Calculated properties

Calculations on LiScSi2O6 (C2/c) with DFT-r2SCAN yield a C<sub>11</sub> of 149 GPa, a C<sub>12</sub> of 86.7 GPa, a C<sub>13</sub> of 55.2 GPa, a C<sub>22</sub> of 169 GPa, a C<sub>23</sub> of 77.0 GPa and a C<sub>33</sub> of 288 GPa. Calculations on F replacing O in monoclinic C<sub>9</sub>H<sub>6</sub>CrO<sub>3</sub> (P2<sub>1</sub>/m) (Wyckoff 4f, x = 0.43, y = 0.06, z = 0.28, chemical potentials from the competing phases the host would decompose into) with r²SCAN+rVV10 with HSE06 band edges yield a ΔE<sub>f</sub>(q = +1) with the Fermi energy at the VBM of 1.82 eV, a ΔE<sub>f</sub>(q = 0) with the Fermi energy at the VBM of 3.37 eV and a ΔE<sub>f</sub>(q = -1) with the Fermi energy at the VBM of 6.82 eV. Calculations on F on O's site in K5Y2Si4O13F (P21/m) (site 2e at 0.72 0.25 0.49, in the growth that favours it most) with r²SCAN with HSE06 band edges yield a ΔH<sub>f</sub> (E<sub>F</sub> = E<sub>VBM</sub> + E<sub>g</sub>/2) of 0.17 eV. With DFT-PBEsol, we obtain for monoclinic Co<sub>3</sub>CuAl<sub>2</sub> (Cm) an electronic density of states near the Fermi level (within about 0.2 eV) of 0.780 states/eV per atom, a near-E<sub>F</sub> spin polarization of -36.95 % and a highest spin magnetic moment among all atomic sites of 1.312 Bohr magnetons. With r²SCAN with HSE06 band edges, we obtain for Mg replacing Ga in triclinic Lu<sub>5</sub>GaS<sub>9</sub> (P-1) a number of unpaired electrons in the +3 charge state of 0.00, a number of unpaired electrons in the 0 charge state of 1 and a number of unpaired electrons in the -1 charge state of 0.00. Calculations on p-type conduction in orthorhombic K<sub>2</sub>P<sub>2</sub>S<sub>6</sub> (Immm) with r²SCAN with spin–orbit coupling yield a peak relaxation-time-normalized power factor at 300 K of 15 ×10¹⁰ W/(m K² s), a peak relaxation-time-normalized power factor at 600 K of 27 ×10¹⁰ W/(m K² s) and a peak relaxation-time-normalized power factor at 900 K of 39 ×10¹⁰ W/(m K² s). Calculations on monoclinic YPt<sub>2</sub>Zn<sub>2</sub> (P2<sub>1</sub>/m) with DFT-r2SCAN yield a plasma frequency of 4.36 eV, a r.m.s. Fermi speed of 5.78 ×10⁵ m/s, a resistivity–mean free path product (ρλ) of 16.0 ×10⁻¹⁶ Ω m², a minimum plasma frequency of 3.21 eV, a largest intraband plasma frequency of 5.28 eV and a ρ × λ (best axis) of 11.6 ×10⁻¹⁶ Ω m². With r²SCAN+rVV10, we obtain for tetragonal Tl<sub>2</sub>CuAuSe<sub>4</sub> (I-4) a Cu–Se nearest-neighbor distance of 2.39 angstrom, an Au–Se nearest-neighbor distance of 2.58 angstrom and a Tl–Se nearest-neighbor distance of 2.70 angstrom. With r²SCAN+rVV10, we obtain for C10H8ClN3O2 (P-1) a 2p orbital population per N atom (occupied states) of 3.2, a band center ε_2p − E<sub>VBM</sub> of occupied N states of -5.20 eV, a 3p orbital population per Cl atom (occupied states) of 5.1 and a band center ε_3p − E<sub>VBM</sub> of occupied Cl states of -3.64 eV. Calculations on orthorhombic KAlBr<sub>4</sub> (Pnna) with r²SCAN+rVV10 shifted to the HSE06 gap yield a static index of refraction (electronic only) of 1.72, an optical dielectric constant of 2.96, a refractive index n (λ = 589 nm) of 1.75, a double refraction at long wavelengths of 0.006, a birefringence at a wavelength of 589 nm of 0.006 and an Abbe value of 38. Calculations on As on P's site in BaGe2P2 (P42mc) (in the growth that favours it most) with r²SCAN with HSE06 band edges yield a ΔE<sub>f</sub>(q = 0) with the Fermi energy at the VBM of 0.07 eV. Calculations on hexagonal SrPd<sub>6</sub>Si<sub>4</sub> (P-6m2) with DFT-r2SCAN yield a 4d orbital population per Pd atom (occupied states) of 9.3, a centre of gravity of the occupied Pd 4d states with respect to the Fermi energy of -4.02 eV, a 3p orbital population per Si atom (occupied states) of 2.9 and a centre of gravity of the occupied Si 3p states with respect to the Fermi energy of -4.21 eV. With r²SCAN+U, we obtain for the orthorhombic Cs<sub>2</sub>KCoF<sub>6</sub> (001) surface (Immm) (outermost layer a half layer of Cs, subsurface F, from the bulk band edges) a surface ionization potential (IP) of 5.85 eV. With rVV10, we obtain for Sb replacing S (site 2 of 4) in triclinic ordered In<sub>0.375</sub>Ga<sub>0.625</sub>Se<sub>0.5</sub>S<sub>0.5</sub> (P1) (site fraction 1/8) an energy of substitution of 2.00 eV. Calculations on tetragonal PdAlCr<sub>4</sub>S<sub>8</sub> (I-4m2) with DFT-r2SCAN (remark: without LO-TO splitting) yield a top zone-centre optical mode of 417 cm⁻¹. Calculations on hexagonal La<sub>3</sub>TiAs<sub>5</sub> (P6<sub>3</sub>/mcm) with HSE06 with spin–orbit coupling yield a σ/τ at zero doping and T = 300 K of 230 ×10¹⁸ per Ω m s, a σ/τ at zero doping and T = 600 K of 230 ×10¹⁸ per Ω m s and a σ/τ at zero doping and T = 900 K of 230 ×10¹⁸ per Ω m s. With DFT-r2SCAN, we obtain for monoclinic Ca<sub>5</sub>MgCu<sub>4</sub> (C2/m) a real part of the dielectric function at 633 nm of -10 and an imaginary relative permittivity (2nk) at 633 nm of 5.5. With DFT-r2SCAN, we obtain for monoclinic CuSc<sub>2</sub>O<sub>4</sub> (P2<sub>1</sub>/c) a heat of formation of -2.89 eV per atom. With r²SCAN+rVV10 with HSE06 band edges, we obtain for Te replacing Br in monoclinic Ta<sub>3</sub>SBr<sub>7</sub> (Cm) (on the 2a site, fractional coordinates 0.44, 0, 0.27) a zero-phonon line for hole capture in charge state -1 of 0.93 eV, a reorganization energy for hole capture by the q = -1 defect of 0.19 eV, a ⟨ħω⟩ (h⁺ capture, initial q = -1) of 26 meV, a lower-bound estimate of the Huang–Rhys parameter S for hole trapping in charge state -1 of 7.2, a classical activation barrier to radiationless hole capture at a centre of charge -1 of 0.72 eV and an emission peak energy for radiative hole capture in charge state -1 of 0.74 eV. With DFT-r2SCAN, we obtain for ErNbO4 (C2/c) a C<sub>46</sub> of -1.3 GPa. Calculations on the Pd (001)/BaF<sub>2</sub> (111) interface with r²SCAN+rVV10 with HSE06 band edges yield a Φ<sub>Bn</sub> of 4.07 eV. Calculations on zinc-blende Ge<sub>0.5</sub>Si<sub>0.5</sub> with DFT-r2SCAN yield a C<sub>11</sub> of 150 GPa, a C<sub>12</sub> of 52.5 GPa and a C<sub>44</sub> of 77.1 GPa. With r²SCAN with HSE06 band edges, we obtain for a native F interstitial in rhombohedral LiAsF<sub>6</sub> (R-3) an ε(+1/0) − E<sub>v</sub> of 1.57 eV, an E<sub>c</sub> − ε(+1/0) of 6.81 eV, an ε(0/−1) − E<sub>v</sub> of 4.83 eV and an E<sub>c</sub> − ε(0/−1) of 3.55 eV. With DFT-HSE06, we obtain for Pr replacing Cd in tetragonal CdIn<sub>2</sub>GeAs<sub>4</sub> (I-42m) (remark: 4f levels left out) an ε(+1/0) − E<sub>v</sub> of 0.47 eV and an E<sub>c</sub> − ε(+1/0) of 0.00 eV. Calculations on LaHfO2N (I212121) with DFT-r2SCAN yield a maximum Pockels coefficient r<sub>max</sub> of 5.10 pm/V, a maximum electro-optic figure of merit n³r of 71.9 pm/V and a maximum electro-optic figure of merit n³r/ε (ε along the field) of 1.60 pm/V. With DFT-r2SCAN, we obtain for monoclinic Ca<sub>2</sub>In<sub>3</sub>Si<sub>2</sub> (C2/m) a spectral width of the hyperbolic regime of 0.00 eV and an avg. Im ε<sub>inter</sub> for λ from 800 to 2500 nm of 39. Calculations on monoclinic BiAuO<sub>2</sub> (P2<sub>1</sub>/m) (gap: G0W0, wavelength: 248, period: 100, width: 30, height: 150) with r²SCAN with the gap of G0W0@r²SCAN, with independent particles yield a n<sub>film</sub>(248 nm) of 2.93 and a k (film, λ = 248 nm) of 1.42. With DFT-r2SCAN, we obtain for cubic CaGd<sub>2</sub>O<sub>4</sub> (Fd-3m) a calcium phonon band centre of 214 cm⁻¹, a gadolinium phonon band centre of 139 cm⁻¹ and an oxygen phonon band centre of 369 cm⁻¹. Calculations on Cr replacing Zn in stannite-type Cu<sub>2</sub>ZnGeSe<sub>4</sub> (under the most favorable growth conditions for the defect) with r²SCAN with HSE06 band edges yield a ΔE<sub>f</sub>(q = 0) with the Fermi energy at the VBM of 0.91 eV and a ΔE<sub>f</sub>(q = -1) with the Fermi energy at the VBM of 1.89 eV. With DFT-HSE06, we obtain for orthorhombic ordered Cd<sub>0.5</sub>Zn<sub>0.5</sub>S<sub>0.75</sub>Se<sub>0.25</sub> (Amm2) (remark: doubtful: it includes the strain energy of another functional's geometry) a heat of formation of -0.81 eV per atom. Calculations on orthorhombic CuRhSiS<sub>4</sub> (Imma) (300 K) with DFT-r2SCAN yield a lattice thermal conductivity κ<sub>L</sub> in the a direction of 14 W/(m·K), a κ<sub>lat</sub> (b axis) of 14 W/(m·K) and a κ<sub>L</sub> along c of 14 W/(m·K). With DFT-r2SCAN, we obtain for tetragonal ScRh<sub>2</sub>Cu (P4/mmm) (remark: metallic, and in good metals electrons carry most of the heat) an electronic contribution to the thermal conductivity at 300 K (Wiedemann–Franz law) of 28 W/(m·K), a Pugh ratio (K/G) of 2.72, a longitudinal elastic wave velocity (v<sub>l</sub>) of 5.36 km s⁻¹, a S-wave velocity V<sub>S</sub> of 2.66 km s⁻¹, an average speed of sound of 2.99 km s⁻¹, a T<sub>D</sub> of 366 K and an amorphous limit of the lattice thermal conductivity of 1.0 W/(m·K).